DFT results

compound; space group; method; remark; vl [km/s]; transverse sound velocity [km/s]; mean sound velocity vm [km/s]; θ_Debye [K]; minimum phonon thermal conductivity [W m⁻¹ K⁻¹]
EuRu2As2; I4/mmm; DFT-r2SCAN; metallic, and in good metals electrons carry most of the heat; 4.07; 2.36; 2.62; 293; 0.69
LaIr2Sb2; P4/nmm, #129; DFT-r2SCAN; metallic, and in good metals electrons carry most of the heat; 3.95; 1.63; 1.84; 196; 0.51
Fe4Co; Fmmm, #69; DFT-r2SCAN; metallic, and in good metals electrons carry most of the heat; 6.13; 3.29; 3.67; 484; 1.4